At the QSGW with the vertex level, Rb2BeSiO4 in F-43m shows a band gap by QSGW with the vertex of 8.66 eV and a least direct gap by QSGW with the vertex of 8.68 eV.